Calculated properties

DFT (r2SCAN) run on ordered Ge0.3125Si0.6875 in Cm, no. 8 finished: volume = 21 Å³ per atom
DFT (r2SCAN) run on Ca2Mg2Zn in R-3m, no. 166 finished: volume = 27 Å³ per atom
DFT (r2SCAN) run on LaTa2Si2 in I4/mmm, no. 139 finished: volume = 20 Å³ per atom
DFT (r2SCAN) run on V2WTa2 in R-3m, no. 166 finished: volume = 16 Å³ per atom
hybrid DFT (HSE06) run on Cu7Ag in Fm-3m finished: volume = 13 Å³ per atom
DFT (r2SCAN) run on BaPd6In4 in P-6m2, no. 187 finished: volume = 20 Å³ per atom
DFT (r2SCAN) run on Cr2MnGe in P-42m, no. 111 finished: volume = 15 Å³ per atom
r2SCAN+rVV10 run on Cs2HfI2Br4 in I4/mmm finished: volume = 38 Å³ per atom